Computed values

ordered W0.5Mo0.5S2 in Cmm2, N substitutional on S, site 4e at 0 0.38 0.83, in the growth that favours it most | r2SCAN+rVV10 with HSE06 band edges | formation energy with Fermi level in mid gap 0.98 eV
LaKTe2 in R-3m, Te monovacancy, in the growth that favours it most | r2SCAN+rVV10 with HSE06 band edges (remark: further charges may be stable) | formation energy with Fermi level in mid gap 0.28 eV
In4AsP3 in Amm2, Ge on P's site, site 2b at 0.5 0 0.37, in the growth that favours it most | r2SCAN+rVV10 with HSE06 band edges | formation energy with Fermi level in mid gap 0.69 eV
NaCaSiO4H in P21, La substitutional on Ca, in the growth that favours it most | r2SCAN with HSE06 band edges (remark: further charges may be stable) | formation energy with Fermi level in mid gap 0.99 eV
La3AlO6 in Cmc21, F on O's site, site 8b at 0.16 0.01 0.27, in the growth that favours it most | r2SCAN with HSE06 band edges (remark: further charges may be stable) | formation energy with Fermi level in mid gap -0.82 eV
In2GeS4 in Pnma, S vacancy, site 4c at 0.38 0.25 0.47, in the growth that favours it most | r2SCAN with HSE06 band edges (remark: further charges may be stable) | formation energy with Fermi level in mid gap 1.43 eV
NbO5As in P4/n, As monovacancy, in the growth that favours it most | r2SCAN with HSE06 band edges (remark: further charges may be stable) | formation energy with Fermi level in mid gap 6.95 eV
Zn2P2S6 in C2/m, As substitutional on S, site 8j at 0.25 0.33 0.25, in the growth that favours it most | r2SCAN+rVV10 with HSE06 band edges (remark: further charges may be stable) | formation energy with Fermi level in mid gap 1.30 eV
Pb2ZrTiO6 in R3m, F on O's site, site 9b at 0.17 0.83 0.29, in the growth that favours it most | r2SCAN with HSE06 band edges (remark: further charges may be stable) | formation energy with Fermi level in mid gap -0.06 eV
BiSb3Te6 in Cm, Sb self-interstitial, in the growth that favours it most | r2SCAN+rVV10 with HSE06 band edges (remark: further charges may be stable) | formation energy with Fermi level in mid gap 1.83 eV
orthorhombic perovskite AlScO3, Mg substitutional on Al, in the growth that favours it most | r2SCAN with HSE06 band edges (remark: further charges may be stable) | formation energy with Fermi level in mid gap 0.03 eV
Ga2Na2GeO6 in C2/m, Ga-on-Ge antisite, in the growth that favours it most | r2SCAN with HSE06 band edges (remark: further charges may be stable) | formation energy with Fermi level in mid gap 0.51 eV
chalcopyrite ZnSiAs2, Cr substitutional on Zn, in the growth that favours it most | r2SCAN with HSE06 band edges | formation energy with Fermi level in mid gap 1.08 eV
Ca4NiO6 in R-3c, Ca on Ni's site, in equilibrium with the phases into which the crystal would decompose | r2SCAN with HSE06 band edges (remark: further charges may be stable) | formation energy with Fermi level in mid gap 4.45 eV
BaSi7N10 in Pc, O on N's site, site 2a at 0.22 0.16 0.34, in the growth that favours it most | r2SCAN with HSE06 band edges | formation energy with Fermi level in mid gap 0.47 eV